Crystal	Symmetry	Functional	Remark	Result
CsLiCdSe2	P42/mmc	DFT-r2SCAN	-	cell volume 288.0 Å³; number of atoms in the cell 10
Sr2HfSnO6	C2/m	DFT (LDA)	-	cell volume 261.0 Å³; number of formula units Z 2
NaSbSe2	R-3m	PBEsol+D3(BJ)	-	cell volume (hexagonal axes, Z = 3) 295.0 Å³
Sc2Mn3Fe	R-3m	DFT-r2SCAN	-	cell volume (hexagonal axes, Z = 3) 296.5 Å³; volume per atom 16.47 Å³
RbTi5Se8	C2/m	DFT-r2SCAN	-	cell volume (28 atoms) 621.9 Å³
MnNiCu2	I4/mmm	MACE-MPA-0 (machine-learned potential)	-	cell volume (Z = 2) 97.93 Å³
Cd2Hg3S3Se2	R-3m	MACE-MPA-0 (machine-learned potential)	-	cell volume (hexagonal axes) 679.8 Å³; number of atoms in the cell 30
Al5NAsP2Sb	Cm	DFT-PBEsol	-	cell volume (Z = 2) 393.4 Å³
WVO4	I41md	DFT-r2SCAN	-	cell volume 249.5 Å³; number of formula units Z 4
SnGe3C2	P3m1	PET-MAD-S 1.6 (machine-learned potential)	-	cell volume (6 atoms) 100.6 Å³
Nb2O5 (niobium pentoxide)	C2/m	DFT-r2SCAN	doubtful: a label or description may not fit the structure that was computed	cell volume (14 atoms) 241.2 Å³
K2Sc2ZrS6	C2/m	r²SCAN+rVV10	-	cell volume 537.5 Å³; number of formula units Z 2
NaCl-type strontium selenide	-	LAK	-	cell volume 253.2 Å³; number of atoms in the cell 8; volume per atom 31.65 Å³
ErPt	Pnma	DFT-r2SCAN	-	cell volume 169.5 Å³; number of formula units Z 4
AgCu2Al	P3m1	DFT-PBE	-	cell volume (12 atoms) 171.0 Å³; volume per atom 14.25 Å³
Si4CGe3	I-42m	DFT-PBEsol	-	cell volume (16 atoms) 284.8 Å³